At the hybrid DFT (HSE06) level, Mg replacing Al adjacent to C replacing Al in alpha-aluminum(III) oxide (remark: C_Al–Mg_Al(-5) has rearranged away from the named sites; the host may rearrange around C_Al–Mg_Al(-5); some electrons of C_Al–Mg_Al(-5) may be the host's own; C_Al–Mg_Al(-5) may not be converged) shows a net spin moment (charge -5) of 1 μB. At the hybrid DFT (HSE06) level, a F interstitial defect adjacent to P replacing N in wurtzite gallium mononitride (P63mc) shows a net spin moment (charge +3) of 0 μB, a net spin moment (charge +1) of 0 μB and a net spin moment (charge -1) of 0 μB. According to hybrid DFT (HSE06), F on O's site next to a vacancy of Al in rhombohedral LaAlO3 (R-3c) (remark: the host may rearrange around F_O–v_Al(+1); a level of F_O–v_Al may be missing) has a net spin moment (charge +1) of 1 μB. At the hybrid DFT (HSE06) level, S on C's site next to interstitial C in 4H-SiC (P63mc) (remark: S_C–C_i(+3) is lower with its parts further apart; the host may rearrange around S_C–C_i(+3)) shows a net spin moment (charge +3) of 1 μB. At the hybrid DFT (HSE06) level, Sc replacing Hf adjacent to Al replacing Hf in ordered Hf0.5Zr0.5O2 (Pc) (ordered alloy) (remark: the host may rearrange around Al_Hf–Sc_Hf(0)) shows a net spin moment (charge 0) of 0 μB. At the hybrid DFT (HSE06) level, Zn replacing Al adjacent to Ca replacing Al in wurtzite aluminium nitride shows a net spin moment (charge 0) of 2 μB, a net spin moment (charge -1) of 1 μB and a net spin moment (charge -2) of 0 μB. At the hybrid DFT (HSE06) level, a Ga vacancy defect adjacent to N replacing O in monoclinic indium gallium zinc oxide (InGaZnO4) (P2/m) (ordered alloy) (remark: the host may rearrange around N_O–v_Ga(+1)) shows a net spin moment (charge +1) of 1 μB. At the hybrid DFT (HSE06) level, N on O's site next to Sc on Hf's site in monoclinic HfO2 (P21/c) shows a net spin moment (charge +1) of 1 μB and a net spin moment (charge -2) of 0 μB. According to hybrid DFT (HSE06), a Sc vacancy defect adjacent to Si replacing Sc in C-type scandium sesquioxide has a net spin moment (charge -2) of 0 μB and a net spin moment (charge -4) of 0 μB. At the hybrid DFT (HSE06) level, Nb replacing Zr adjacent to Mg replacing Zr in m-zirconium(IV) oxide (remark: the host may rearrange around Mg_Zr–Nb_Zr(+2)) shows a net spin moment (charge +2) of 1 μB. According to hybrid DFT (HSE06), P replacing Si adjacent to F replacing O in tetragonal zirconium(IV) silicate (ZrSiO4) (I41/amd) has a net spin moment (charge +2) of 0 μB and a net spin moment (charge 0) of 0 μB. According to hybrid DFT (HSE06), a Si vacancy defect adjacent to C replacing Si in beta-trisilicon tetranitride (remark: the host may rearrange around C_Si–v_Si(-1); C_Si–v_Si can rearrange into a lower defect) has a net spin moment (charge -1) of 1 μB. According to hybrid DFT (HSE06), interstitial F adjacent to interstitial F in α-calcium difluoride (remark: another spin is within 0.1 eV) has a net spin moment (charge +1) of 3 μB.